{"compound": "zinc-blende ZnSe", "space_group": "F-43m", "system": "at 3 gigapascals", "method": "DFT-PBEsol", "unit-cell edge length a [Å]": 5.553, "ρ [g cm⁻³]": 5.600, "average nearest-neighbor distance [Å]": 2.404, "minimum distance from Zn to its nearest neighbors [Å]": 2.404, "distance from Zn to its farthest first-shell neighbor [Å]": 2.404, "relative change in volume ΔV/V0 [%]": -4.058, "experimental value": "ZnSe (F-43m) at ambient pressure: density = 5.27 g/cm³ (300 K); ZnSe (zinc blende, F-43m) at ambient pressure: a = 5.667 Å (300 K)"}
{"compound": "BeLiN", "space_group": "P2_1/c", "method": "DFT-r2SCAN", "remark": "without LO-TO splitting", "maximum zone-center phonon frequency (no LO-TO splitting) [cm^-1]": 1040}
{"compound": "ScFeF6", "space_group": "R-3", "method": "DFT-r2SCAN", "ρ [g cm⁻³]": 3.19, "ΔE vs. competing phases [meV per atom]": 13, "cohesive energy per atom [eV/atom]": 5.17}
{"compound": "Ir2B", "space_group": "P63/mmc", "method": "DFT-r2SCAN", "energy width of the hyperbolic regime [eV]": 0.00, "C* value in CIELAB colour space": 5, "L*": 82, "CIE a*": -4, "colour coordinate b*": 3, "minimum plasma energy over polarizations [eV]": 6.19}